hybrid DFT (HSE06) predicts that BeCs2O2 (I4/mmm, tetragonal) has a conventional cell volume of 247.3 Å³, a number of atoms in the cell of 10 and a volume per atom of 24.73 Å³.

DFT-LDA gives Mg3Zn2O5 (I4/mmm) a volume of the unit cell of 184.9 Å³ and a number of formula units Z of 2.

DFT (PBEsol) predicts that ThCaRb2Se4 (P2/m, monoclinic) has a conventional cell volume of 251.8 Å³, a number of formula units Z of 1 and a volume per atom of 31.47 Å³.

DFT (r2SCAN) predicts that NaCu3HfTiO6 (P6322) has a cell volume V of 302.2 Å³ and a number of atoms in the cell of 24.

DFT (r2SCAN) predicts that Pd2CsF5 (Imma, orthorhombic) has a unit cell volume (32 atoms) of 550.4 Å³.

SevenNet-0 (machine-learned potential) gives Mo2CrB12 (Immm, orthorhombic) a cell volume V (30 atoms) of 248.9 Å³.

DFT (r2SCAN) predicts that Cu4U3P4N2 (I4/mmm, tetragonal) has a unit cell volume (Z = 2) of 388.7 Å³ and a volume per atom of 14.95 Å³.

DFT (r2SCAN) predicts that aluminium (Fm-3m, cubic) has a conventional cell volume of 63.64 Å³ and a number of atoms in the cell of 4.